When HgZn4Te5 in I-4m2 is calculated with PBEsol, the cell volume is 582.7 Å³ and the number of atoms in the cell is 20. When Sc₂Pb₃Ge in Pm, No. 6 is calculated with PBEsol (remark: doubtful: it relaxed to a cell whose proportions differ from the given one's by over 8%), the cell volume is 140.1 Å³ and the number of atoms in the cell is 6. When CdZn₃SeTe₃ in R3m, No. 160 is calculated with PET-OMAD-S (machine-learned potential), the cell volume (hexagonal axes) is 672.1 Å³ and the number of atoms in the cell is 24. We ran SevenNet-0 (machine-learned potential) on W₃Si₅Ge in C2, No. 5 and found that its cell volume is 251.7 Å³ and its number of formula units Z is 2. When KIn(TeO₃)₂ in Pnma, No. 62 is calculated with BEEF-vdW, the cell volume is 705.6 Å³, the number of atoms in the cell is 40 and the volume per atom is 17.64 Å³. When Nb₆Cr in C2/m, No. 12 is calculated with PBEsol, the cell volume (14 atoms) is 232.0 Å³. We ran optB88-vdW on ZnSeO3 in Pbca and found that its cell volume is 542.8 Å³ and its number of atoms in the cell is 40. When LaCuGa₄Ge₂ in P4/mmm, No. 123 is calculated with PBEsol, the cell volume (8 atoms) is 149.8 Å³. We ran r²SCAN on VRh₂Pt in Amm2, No. 38 and found that its cell volume is 220.8 Å³ and its number of atoms in the cell is 16. We ran r²SCAN on Cs₃YSb₂ in Ibam, No. 72 and found that its cell volume is 1231 Å³ and its number of atoms in the cell is 24. When SiO₂ in I4̄2d, No. 122 is calculated with SCAN+rVV10, the cell volume (Z = 4) is 175.2 Å³. We ran r2SCAN+D3(BJ) on 1T-TiTe₂ in P3̄m1, No. 164 and found that its cell volume (Z = 1) is 80.98 Å³.